Simulation summary

PBEsol+DMFT predicts that Y3PdCd2 in P4/mmm has an electronic specific-heat coefficient γ of 10.902 mJ/(mol K²).
r²SCAN gives BaErCuS3 in Cmcm a S_vib(50 K) of 25.8 J/(mol K), a S_vib(100 K) of 74.4 J/(mol K), a S_vib(200 K) of 153.0 J/(mol K), a S_vib(298 K) of 207.0 J/(mol K), a S_vib(600 K) of 307.8 J/(mol K) and a S_vib(1000 K) of 383.4 J/(mol K).